Formula	Symmetry	System	Method	Remark	Result
spinel ZnIn2O4	Fd-3m	Zn vacancy	r²SCAN with HSE06 band edges	-	N_unpaired (q = -1) 1; N_unpaired (q = -2) 0.00
monoclinic MoTa2Ti3B4	P2/m	(012) surface	DFT-r2SCAN	on (012), O next to Ta and Ti, H to B, Ta and Ti	r2SCAN energy of H2O fragments coadsorbed on neighboring sites -3.44 eV
monoclinic Sb2AsSe	Cm	-	r²SCAN+rVV10	-	K0 42 GPa
trigonal InSb4Te7	P-3m1	-	r²SCAN+rVV10	-	enthalpy of formation -0.2 eV atom⁻¹